DFT results

* AlPtCu4 (F-43m): PET-OMAD-S (machine-learned potential) cell volume 299.0 Å³, number of formula units Z 4
* trigonal Ti<sub>2</sub>S<sub>2</sub>SeTe (P3m1): rVV10 unit cell volume 135.3 Å³, number of formula units Z 1
* Ir5Ag (P4/mmm): PET-OMat-S (machine-learned potential) volume of the unit cell (Z = 1) 90.17 Å³, volume per atom 15.03 Å³
* CdInGaSe4 (I-4): PET-OMAD-S+D3(BJ) (machine-learned potential) unit cell volume 351.5 Å³, number of atoms in the cell 14
* trigonal InGa<sub>5</sub>AsSb<sub>5</sub> (P3m1): DFT (r2SCAN) cell volume (12 atoms) 345.3 Å³, volume per atom 28.78 Å³
* orthorhombic PtAuGa<sub>2</sub> (Pmc2<sub>1</sub>): DFT (r2SCAN) cell volume (Z = 2) 134.0 Å³, volume per atom 16.74 Å³
* tetragonal MgAu<sub>3</sub> (I4/mmm): DFT (r2SCAN) cell volume V 276.3 Å³, number of formula units Z 4
* hexagonal NbMo<sub>3</sub>Se<sub>8</sub> (P-6m2): GFN1-xTB (tight binding) (remark: doubtful: it relaxed to a cell whose proportions differ from the given one's by over 8%) conventional cell volume (Z = 1) 232.7 Å³